Simulation summary

rhombohedral Al5N2P3 in R3m was studied in DFT (PBEsol), where its min. optical phonon freq. at Γ (imag. as negative) equals 69.35 1/cm. Within DFT (r2SCAN), tetragonal CsTi4Ru10Al4Sb2 in I4/mmm is found to have a rigidity modulus of 56 GPa and a Young's modulus E of 138 GPa. rhombohedral CaGa2Sb2O7 in R32 was studied in DFT (r2SCAN), where its C11 equals 122 GPa, its C12 equals 76.5 GPa, its C13 equals 20.4 GPa, its C33 equals 96.2 GPa, its C44 equals 14.3 GPa and its C14 equals 4.9 GPa. Within hybrid DFT (HSE06), trigonal ordered ZnS0.8Te0.2 in P3m1 is found to have a min. optical phonon freq. at Γ (imag. as negative) of 23.62 1/cm. Within DFT (r2SCAN), amorphous Co0.71P0.2B0.09 alloy (remark: a learned potential made the glass; this method failed its lab check) is found to have a κ_L(300 K) of 0.83 W/mK. Ga2AsP(001) with a ZrOs overlayer was studied in DFT (r2SCAN), where its interfacial energy equals 0.82 J m⁻². triclinic C28H40Cl4N2Nb in P1 was studied in r2SCAN+rVV10, where its E_hull equals 110 meV/atom, its E_coh equals 4.62 eV atom⁻¹ and its density equals 1.47 g/cm3. tetragonal PbZr3O8 in I-42m (at 300 kelvin) was studied in DFT (r2SCAN), where its upper cut-off frequency enclosing 50% of the integrated spectral thermal conductivity κ(ω) equals 132 1/cm and its upper cut-off frequency enclosing 90% of the integrated spectral thermal conductivity κ(ω) equals 428 1/cm. Within r2SCAN+rVV10, C8H13NO6 in P21 is found to have a Bader volume averaged over C sites of 7.0 Å³, a Bader volume averaged over H sites of 5.3 Å³, a Bader volume averaged over O sites of 14.3 Å³ and a Bader volume averaged over N sites of 6.5 Å³. A configurationally random alloy of Sn(S0.9445Te0.0555)2 in P-3m1 was studied in hybrid DFT (HSE06), where its theoretical E_gap equals 1.7 eV. Within r2SCAN + spin-orbit coupling, hole carriers in tetragonal ordered ZnGe0.5Si0.5P2 in I-4 is found to have a thermoelectric power (TEP) at room temperature with doping of 1e+18 per cubic centimetre of 507 μV/K, a thermoelectric power (TEP) at room temperature with doping of 1e+19 per cubic centimetre of 318 μV/K, a thermoelectric power (TEP) at room temperature with doping of 1e+20 per cubic centimetre of 159 μV/K and a thermoelectric power (TEP) at room temperature with doping of 1e+21 per cubic centimetre of 48 μV/K. Within DFT (r2SCAN), tetragonal Rb2CaMgSb2 in I4mm is found to have an enthalpy of formation of -0.9 eV atom⁻¹. the (100) cubic CmPt2 surface in Fd-3m (top layer 2 Pt, then Cm and, on the other side, top layer Cm, then 2 Pt) was studied in DFT (r2SCAN), where its mean E_surf equals 1.74 J m⁻² and its tensile surface stress averaged over both faces and all in-plane directions equals 1.7 N/m. hexagonal ScWB4 in P6/mmm was studied in DFT (r2SCAN), where its colour parameter L* equals 79, its a* (CIELAB colour) equals 1, its CIELAB yellow-blue coordinate b* equals 2 and its colour coordinate C* (CIELAB) equals 2. monoclinic Rb2AuF6 in C2/m was studied in DFT (r2SCAN), where its 4p orbital population per Rb atom (occupied states) equals 6.0, its Rb 4p-band center vs. VBM (occupied states) equals -8.31 eV, its 5d orbital population per Au atom (occupied states) equals 8.3, its Au 5d-band center vs. VBM (occupied states) equals -4.85 eV, its 2p orbital population per F atom (occupied states) equals 5.6 and its F 2p-band center vs. VBM (occupied states) equals -3.17 eV. Within r2SCAN+rVV10, monoclinic HgTl4OSe in P2_1/m is found to have a 5d orbital population per Hg atom (occupied states) of 9.9, a Hg 5d-band center vs. VBM (occupied states) of -6.69 eV, a 6s orbital population per Tl atom (occupied states) of 1.7, a Tl 6s-band center vs. VBM (occupied states) of -4.69 eV, a 6p orbital population per Tl atom (occupied states) of 1.1 and a Tl 6p-band center vs. VBM (occupied states) of -3.15 eV. orthorhombic TaNiTe5 in Cmcm was studied in r2SCAN + spin-orbit coupling (remark: The undoped crystal's own electrons and holes change the coefficient by 10 μV/K or more up to 10²¹ per cm³ at 300 K, up to 10²¹ at 600 K and up to 10²¹ at 900 K, and the second set's often at heavier doping and lower temperature too. Those values, of which some even have their sign reversed, hang on the overlap, and on giving electrons and holes the same relaxation time. r2SCAN can close a real gap. HSE06 gives these bands no gap), where its S_c (undoped, 300 K) equals -9 μV/K, its S_c (undoped, 600 K) equals -19 μV/K and its S_c (undoped, 900 K) equals -34 μV/K. Within r2SCAN+U+rVV10 shifted to the HSE06 gap, monoclinic Fr6Co2O5 in Cm is found to have a theoretical absorption edge offset above E_g of 0.62 eV, a direct absorption onset at α = 10 μm⁻¹ of 3.77 eV, an absorption coefficient at 589 nm from direct transitions of 0.011 per μm and a theoretical maximum power conversion efficiency of a 0.5 μm thick solar cell from direct absorption of 7.1 %. monoclinic KRaBP2O8 in Cc was studied in DFT (r2SCAN), where its E_hull equals 0.0 meV/atom, its E_coh equals 5.65 eV atom⁻¹, its density equals 4.04 g/cm3 and its spin-orbit-corrected formation energy per atom equals -2.727 eV atom⁻¹. orthorhombic Na2SiSe3 in Cmc2_1 (-1% (001) biaxial strain) was studied in hybrid DFT (HSE06), where its longest Na–neighbour distance in the first coordination sphere equals 3.229 Å and its strain perpendicular to the (001) plane equals 0.887 %. Cu2Ni in Cmcm was studied in AM05, where its D(E) averaged from about 0.2 eV below to about 0.2 eV above E_F equals 0.516 states/eV per atom. an Au(001)/Na2O(110) stack was studied in r2SCAN+rVV10 (remark: this method failed a lab check: a work of adhesion's change between two substrates), where its work of separation equals 1.15 J m⁻², its W_ad (capped at 2γ_metal) equals 1.15 J m⁻² and its θ_c equals 100 degrees. tetragonal ordered Sc0.6Ga0.4N in I-4m2 (-3.6% (001) biaxial strain) was studied in rVV10, where its theoretical lowest direct bandgap equals 1.718 eV. NdNiSn in Pnma was studied in DFT (r2SCAN) (remark: 4f levels left out), where its theoretical E_gap equals 0.0 eV.